Simulation summary

We ran r2SCAN meta-GGA on InGeSbO₆ (space group P4₂nm) and found that its ordinary index of refraction n_o (E ⊥ c) is 2.022 and its n (E ∥ c) is 2.099.